Calculated properties

We ran r²SCAN+D4 on ThNI (R-3m) and found that its unit-cell volume (hexagonal axes, Z = 6) is 478.3 Å³.
When HfSTe (P3m1) is calculated with PBE+D3(BJ), the unit-cell volume (3 atoms) is 75.38 Å³ and the volume per atom is 25.13 Å³.
When RaBa(O2)2 (P4/nmm) is calculated with r²SCAN+rVV10, the unit-cell volume (Z = 2) is 205.7 Å³ and the volume per atom is 17.14 Å³.
When Zr2CN (P4/mmm) is calculated with DFT (r2SCAN), the unit-cell volume (4 atoms) is 50.22 Å³ and the volume per atom is 12.55 Å³.
When Cd(OH)Cl (P63mc) is calculated with r²SCAN+rVV10, the unit-cell volume is 117.8 Å³ and the number of atoms in the cell is 8.
When the Ti-Co-Al compound Ti3Co4Al (Fmmm) is calculated with DFT (r2SCAN), the unit-cell volume is 411.5 Å³, the number of formula units Z is 4 and the volume per atom is 12.86 Å³.
We ran r²SCANh on the yttrium thorium hydride Y3ThH6 (R-3m) and found that its unit-cell volume (hexagonal axes, 60 atoms) is 837.0 Å³ and its volume per atom is 13.95 Å³.
When Na2TlPO4 (I-42m) is calculated with SevenNet-l3i5 (machine-learned potential), the unit-cell volume is 244.8 Å³ and the number of formula units Z is 2.